DFT results

[r2SCAN] YAgMgTe3 (R3m): volume of the conventional unit cell (hexagonal axes) = 585.9 Å³, number of formula units Z = 3